Simulation summary

With r²SCAN, we obtain for PdMg2O4 in Cmmm a hole Frohlich coupling of 2.08, a hole polaron binding of 150 meV, a hole polaron mass of 3.0 m_e and a mean longitudinal polar phonon of 70 meV.
Calculations on VMgO3 in Cmcm (calculated at 600 K) with r2SCAN+U yield a cubic forces at classical thermal displacements percent of harmonic of 21, a four phonon percent of heat carrying phonons scattering of 34 and a tunnelling percent of conductivity of 10.
Calculations on Au(111) on YVO4(110) with r2SCAN+rVV10 (remark: this method failed a lab check: work of separation) yield a work of separation of 0.487 J/m².
With r2SCAN+rVV10, we obtain for InYBr4 in C2/m an energy above hull of 53 meV/atom, a cohesive energy of 3.78 eV/atom and a density of 4.19 g/cm³.
Calculations on a neutral vacancy on the I sublattice (site 3 of 3) in PbCa2I6 in R-3m (36-atom supercell) with r2SCAN+D3(BJ) yield a mean outward shift of the defect site's first shell of neighbours of -0.215 Å and a largest shift of a host atom of 0.293 Å.
With r²SCAN, we obtain for GaInCd2Ag2 in Pm (+2.4% (001) biaxial strain) a volume of 20.5 Å³ per atom.
Calculations on C14H17FO4 in P-1 with r2SCAN with spin–orbit coupling yield a valence spin splitting of 0.00 meV, a valence spin splitting coefficient α of 0.00 eV Å, a conduction spin splitting of 0.00 meV and a conduction spin splitting coefficient α of 0.00 eV Å.
Calculations on BSeF in C2/m with r2SCAN+rVV10 yield a field gradient Vzz (F) of 14.6 ×10²¹ V/m² and a field gradient's asymmetry (F) of 0.03.
With HSE06, we obtain for AlCa3As3 in Pnma a computed least direct gap of 1.35 eV.
With r2SCAN+rVV10 with HSE06 band edges, we obtain for a SnF3(110)/Lu2O3(110) heterostructure a valence offset (film less substrate) of 0.63 eV and a conduction offset (film less substrate) of -1.11 eV.
Calculations on BiInS2 in C2/m (under an applied pressure of 1.5 GPa) with HSE06 yield a computed band gap of 0.00 eV.
Calculations on CaBa2C6O6N6 in R-3 with r²SCAN yield a mean Bader basin volume (Ba) of 24.7 Å³, a mean Bader basin volume (Ca) of 12.0 Å³, a mean Bader basin volume (C) of 4.2 Å³, a mean Bader basin volume (O) of 14.7 Å³ and a mean Bader basin volume (N) of 14.1 Å³.